Simulation summary

Formula, Theory, Isotropic shear modulus [GPa], Isotropic Young's modulus [GPa], Isotropic Poisson's ratio, Elastic constant C11 [GPa], Elastic constant C12 [GPa], Elastic constant C13 [GPa]
filled skutterudite PrRu4P12, revPBE+D3, 109, 273, 0.256, 331, 114, 114